compound; symmetry; method; result
MnRhO2(SeO3); P1; r2SCAN+U+rVV10; "cell volume (Z = 10) 931.2 Å³; volume per atom 11.64 Å³"
barium sulfate (BaSO₄); Pnma; r2SCAN meta-GGA; "cell volume 351.8 Å³; number of atoms in the cell 24"
Co₂Ni₃Si₁₀; I4/mmm; DFT (PBEsol); cell volume (Z = 2) 381.4 Å³
ScHSe; P-6m2; r2SCAN meta-GGA; "cell volume 41.70 Å³; number of atoms in the cell 3"